ScZrFeCo in P4mm
functional: AM05
unit cell volume: 59.80 Å³
number of atoms in the cell: 4

Cd4Te3S in P-43m
functional: PET-OMAD-S (machine-learned potential)
unit cell volume: 253.3 Å³
number of formula units Z: 1

Pb2WO5 in C2/m
functional: r2SCAN+U
unit cell volume: 564.8 Å³
number of formula units Z: 4
volume per atom: 17.65 Å³

HfZr3Se8 in P-4m2
functional: DFT (PBE)
unit cell volume: 290.3 Å³
number of formula units Z: 1
volume per atom: 24.19 Å³